Calculated properties

Calculations on the (010) surface of dialuminum triselenide (space group Cc) (outermost layer Al, subsurface AlSe3, from the bulk band edges) with HSE06 yield a surface electron affinity of 3.36 eV.
With HSE06, we obtain for the (21-1) surface of Y13Gd3O24 (space group C2) (outermost layer 3 O, subsurface 3 O, 3 O, 3 O and Gd2Y4, from the bulk band edges) a surface electron affinity of 1.26 eV.
With HSE06, we obtain for the (130) surface of AlBiBa2S5 (space group Cmc2_1) (outermost layer S, subsurface 2 S and S, from the bulk band edges) a surface electron affinity of 3.32 eV.
With HSE06, we obtain for the (110) surface of NaEu(C2O4)(SO3)·3H2O (space group P-1) (outermost layer O (out of OH2), subsurface H, OS, O, 2 H (out of OH2) and H, from the bulk band edges) a surface electron affinity of 5.09 eV.